DFT results

| compound | space group | functional | result |
|---|---|---|---|
| HfPd₂P₂ (hafnium palladium phosphide) | P3̄m1 | r2SCAN+rVV10 | volume of the unit cell 80.99 Å³; number of atoms in the cell 5 |
| Pt2Al9 | P21/c | PET-OMat-S (machine-learned potential) | unit-cell volume 368.1 Å³; number of atoms in the cell 22 |
| 1T-chromium ditelluride | P3̄m1 | rev-vdW-DF2 | volume of the unit cell 75.56 Å³; number of atoms in the cell 3; volume per atom 25.19 Å³ |
| vanadium oxytrifluoride (VOF₃) | Aem2 | MACE-MPA-0+D3(BJ) (machine-learned potential) | unit cell volume 275.2 Å³; number of formula units Z 4; volume per atom 13.76 Å³ |
| NaZnP | P63/mmc | r2SCAN+rVV10 | unit cell volume 117.1 Å³; number of atoms in the cell 6; volume per atom 19.52 Å³ |
| Ba₂LaRuO₆ (barium lanthanum ruthenium oxide) | P1̄ | MACE-MPA-0 (machine-learned potential) | unit cell volume (10 atoms) 161.2 Å³ |
| intermetallic TiPdNiGa | F4̄3m | LDA | unit cell volume (Z = 4) 211.0 Å³ |
| GdCa₇OF₁₅ | P6̄m2 | r²SCAN | cell volume V 286.3 Å³; number of atoms in the cell 24 |
| Pd2AuBi | Fm-3m | GGA-PBE | unit-cell volume 299.0 Å³; number of formula units Z 4 |
| Sn₂CdBeSb₂As₂ | Fmm2 | HSE06 | cell volume V (32 atoms) 894.1 Å³ |
| iridium (Ir) | - | GFN1-xTB (tight binding) | unit cell volume 61.02 Å³; number of atoms in the cell 4; volume per atom 15.25 Å³ |
| Y₂GaSe (yttrium gallium selenide) | R3̄m | r²SCAN | conventional cell volume (hexagonal axes) 298.0 Å³; number of atoms in the cell 12 |
| K11In6Bi9 | P-1 | r2SCAN+rVV10 | volume of the conventional unit cell 1877 Å³; number of formula units Z 2 |
| intermetallic Ni₅Pt₄ | I4/mmm | r²SCAN | cell volume 231.5 Å³; number of formula units Z 2 |
| intermetallic Ba₂Sr₃InAl₅ | P6̄m2 | r²SCAN | unit cell volume (11 atoms) 341.2 Å³; volume per atom 31.02 Å³ |
| CaMnPtGe₂ (calcium manganese platinum germanide) | P4/nmm | r²SCAN | unit cell volume (Z = 2) 191.4 Å³ |
| ordered PbSe₀.₇₅Te₀.₂₅ | Fmmm | r²SCAN | unit cell volume (64 atoms) 1973 Å³; volume per atom 30.83 Å³ |
| Cs₂NaGaP₂ (cesium sodium gallium phosphide) | Ibam | r²SCAN | unit cell volume (Z = 4) 707.8 Å³; volume per atom 29.49 Å³ |
| ferric oxide (Fe₂O₃) | R3̄c | MACE-MPA-0 (machine-learned potential) | unit cell volume (hexagonal axes, 30 atoms) 327.3 Å³; volume per atom 10.91 Å³ |
| RuCoNiPdSi8 | R3m | r²SCAN | cell volume V (hexagonal axes, 36 atoms) 502.7 Å³; volume per atom 13.96 Å³ |
| intermetallic PdAgSn₄ | P4/mmm | GGA-PBEsol | volume of the unit cell (Z = 1) 141.2 Å³ |
| V2AlC MAX phase | P63/mmc | SevenNet-l3i5 (machine-learned potential) | unit cell volume 96.48 Å³; number of formula units Z 2 |
| Re₄Y₂SiGeC₂ | Amm2 | revPBE | conventional cell volume 324.9 Å³; number of formula units Z 2 |
| intermetallic FeIr₂ | Immm | r²SCAN | unit cell volume 81.36 Å³; number of atoms in the cell 6 |
| ZrGe₂SiO₈ | Cmmm | rigid-ion Morse (force field) | cell volume 239.3 Å³; number of formula units Z 2 |
| La6As2P3S | C2/m | r2SCAN+rVV10 | unit cell volume (24 atoms) 668.6 Å³; volume per atom 27.86 Å³ |
| NiTaO₄ (nickel tantalum oxide) | I4₁md | r2SCAN+U | unit cell volume 257.5 Å³; number of atoms in the cell 24 |
| Ga₄PN₃ | P4̄3m | SCAN | volume of the conventional unit cell (8 atoms) 107.1 Å³; volume per atom 13.39 Å³ |
| mercury dihydride (HgH₂) | P4₂/mnm | LDA | volume of the unit cell (6 atoms) 80.48 Å³ |
| Co2Ti3V(PO4)6 | R3 | r2SCAN+U | unit-cell volume (hexagonal axes, 108 atoms) 1312 Å³ |
| Zr4Ti2BSb2 | Amm2 | SevenNet-l3i5 (machine-learned potential) | unit cell volume (Z = 2) 348.4 Å³ |
| Zr2Pd3Zn2 | C2/m | r²SCAN | unit cell volume (14 atoms) 238.1 Å³; volume per atom 17.01 Å³ |